- tetragonal Ni3P(110) on top of cubic AlP(110): r2SCAN+rVV10 (remark: this method failed a lab check: work of separation) W_sep 1.59 J m⁻²
- Eu2ZnP2 (space group Cmc21): r²SCAN solar-weighted absorptance of an optically thick sample 68 %, visible light transmittance of a 10 nm film 53 %, width of the hyperbolic region 0.00 eV, avg. Im ε_inter for λ from 800 to 2500 nm 9.1
- WFeB (space group Pnma): r²SCAN worst-axis resistivity scaling figure of merit ρ0 × λ 14.8 ×10⁻¹⁶ Ω m²
- C9H8ClNO3 (space group P-1): r2SCAN+rVV10 convex hull distance ΔE_hull 342 meV atom⁻¹, energy of cohesion 4.90 eV/atom, density ρ 1.57 g/cm³
- ordered Mg0.75Hg0.25S (space group P-43m), [001] axis strained uniaxially by -2.25%: MS0 atomic volume 23.3 Å3/atom
- Ir3Cu (space group R-3m): r²SCAN intrinsic resistivity at 300 K 6.7 micro-ohm cm
- C6H12N2S4Sn (space group C2/c): optB88-vdW average electron effective mass 2.28 m₀
- Ti4CoCu3 (space group I4mm): SevenNet-l3i5 (machine-learned potential) enthalpy of formation -0.19 eV/atom
- Si-La-Al-O-N glass (cation ratio Si:La:Al = 65:30:5, N/(N+O) = 0.19): r2SCAN+rVV10 (remark: a learned potential made the glass; this method failed its lab check; its conductivities tend to be low) 100 K thermal conductivity by the Allen-Feldman (AF) method 0.358 W/m-K, 150 K thermal conductivity by the Allen-Feldman (AF) method 0.497 W/m-K, 200 K thermal conductivity by the Allen-Feldman (AF) method 0.597 W/m-K, 250 K thermal conductivity by the Allen-Feldman (AF) method 0.670 W/m-K, 400 K thermal conductivity by the Allen-Feldman (AF) method 0.798 W/m-K, 500 K thermal conductivity by the Allen-Feldman (AF) method 0.843 W/m-K
- La2Rh3Al5 (space group Ibam): r²SCAN Im ε_inter at ħω = 0.5 eV 60, Im ε_inter at ħω = 0.75 eV 44, Im ε_inter at ħω = 1 eV 37, Im ε_inter at ħω = 1.25 eV 28, Im ε_inter at ħω = 1.5 eV 23, Im ε_inter at ħω = 2 eV 15
- C18H10Se2 (space group P21/c): r2SCAN+D3(BJ) (remark: doubtful) average electron effective mass 3.61 m₀
- orthorhombic LaInO3(100) on top of orthorhombic CaZrO3(001): r2SCAN+rVV10 W_sep 2.62 J m⁻², shortest nearest-neighbour distance across the interface 2.12 Å, interface dipole 0.274 eV